compound  space group  functional  minimum direct CB1–CB2 splitting near the CBM (HSE06, up to 5 eV) [eV]
CdSiN2  Pna21  HSE06  2.60